Simulation summary

YTh2CN2 [P-3m1]; r²SCAN; total spin moment 0.00 μB/formula unit
CoGa2Ni [#225]; r²SCAN; total spin moment 1.37 μB/formula unit
Bi2IrCoO6 [P4mm]; BLYP (remark: another spin order may be lower); total spin moment 1.64 μB/formula unit
AgGaTe2 [Pna21]; r²SCAN+rVV10; total spin moment 0.00 μB/formula unit